VMn5Si2 [R-3m] was studied in DFT-r2SCAN, where its real part of the dielectric constant at a wavelength of 633 nm equals 20 and its imaginary relative permittivity (2nk) at 633 nm equals 23. Within DD-RSH-CAM, S vacancy in Mg6Se5S [C2/m] (remark: further charges may be stable) is found to have a (+/2+) charge transition level above the VBM of 2.40 eV, a (+/2+) charge transition level below the CBM of 0.84 eV, a (0/+) charge transition level above the VBM of 2.52 eV and a (0/+) charge transition level below the CBM of 0.71 eV.